Calculated properties

| formula | space group | functional | elastic constant C44 [GPa] | Poisson's ratio (Hill average) | longitudinal speed of sound in a polycrystal [km/s] | transverse speed of sound in a polycrystal [km/s] | elastic Debye temperature [K] |
|---|---|---|---|---|---|---|---|
| BeHgMg<sub>2</sub>S<sub>4</sub> | R3m | SevenNet-l3i5 (machine-learned potential) | 15.58 | 0.368 | 4.608 | 2.108 | 253.3 |